Formula & Symmetry & Case & Functional & Remark & Result \\
\hline
monoclinic AsIn$_6$Sb$_5$ & C2, No. 5 & neutral antimony vacancy (V$_\text{Sb}$) (site 3 of 5), 36 atoms per supercell, pure elements as reference & DFT-HSE06 & doubtful: it includes the strain energy of another functional's geometry & formation energy 2.6 eV \\
Ho2(CO3)(OH)4 & P21/c & - & r²SCAN+rVV10 & - & mean Bader charge (Ho) 2.27 e; mean Bader charge (H) 0.60 e; mean Bader charge (C) 2.37 e; mean Bader charge (O) -1.33 e \\
tetragonal AuGa$_4$Mg$_5$ & P4/mmm, No. 123 & - & DFT-r2SCAN & - & nearest neighbours (Mg–Au) 2.83 Å; nearest neighbours (Mg–Ga) 2.88 Å \\
NiAuF6 & R-3 & - & r²SCAN+U shifted to the HSE06 gap & - & refractive index at long wavelengths 2.02; electronic permittivity 4.08; refractive index at 589 nm 2.23; birefringence at long wavelengths 0.204; birefringence at 589 nm 0.383; onset of direct absorption at 1 per μm 2.33 eV \\